| crystal | space group | functional | result |
|---|---|---|---|
| SnHgCu2SSe3 | Amm2 | DFT-r2SCAN | cell volume 768.0 Å³; number of formula units Z 4 |
| sodium lead sulfide (Na2Pb2S3) | C2/m | DFT (LDA) | unit cell volume 382.7 Å³; number of atoms in the cell 14 |
| iron vanadium oxide (FeVO4) | I41md | r2SCAN+rVV10 | unit cell volume (Z = 4) 236.6 Å³; volume per atom 9.860 Å³ |
| FeCo7 intermetallic | P-6m2 | EAM (force field) | cell volume V 89.27 Å³; number of atoms in the cell 8; volume per atom 11.16 Å³ |
| Pt2Pb2SSe3 | P4mm | DFT (LDA) | conventional cell volume 170.4 Å³; number of formula units Z 1; volume per atom 21.30 Å³ |
| AlB2-type YB2 | - | DFT-PBEsol | unit cell volume 35.46 Å³; number of formula units Z 1; volume per atom 11.82 Å³ |
| beta1-AlCu3 | Fm-3m | PET-MAD-S 1.6 (machine-learned potential) | unit cell volume (16 atoms) 192.7 Å³ |
| chromium boride (Cr3B4) | Immm | DFT (LDA) | cell volume (Z = 2) 106.3 Å³; volume per atom 7.590 Å³ |
| cobalt telluride (CoTe) | P63/mmc | DFT (LDA) | unit cell volume 65.44 Å³; number of atoms in the cell 4 |
| Cr3COF3 | Imm2 | r2SCAN+rVV10 | unit cell volume 170.2 Å³; number of atoms in the cell 16 |
| TlBi2 intermetallic | P6/mmm | DFT-PBE | unit cell volume (3 atoms) 98.24 Å³ |
| InBa3Se4Cl | I4/mcm | DFT-r2SCAN | conventional cell volume (Z = 4) 1127 Å³ |